crystal; symmetry; method; Eg(G0W0) − Eg(HSE06) [eV]
BeCdS2; I-42d; derived from G0W0 from HSE06; 0.64